First-principles data

Compound & Symmetry & Method & Result \\
\hline
NpLi6O6 & R-3m, No. 166 & r²SCAN+U & unit cell volume (hexagonal axes, Z = 3) 440.7 Å³ \\
Ni2SSe & P-6m2, No. 187 & DFT (PBEsol) & unit cell volume 55.01 Å³; number of formula units Z 1 \\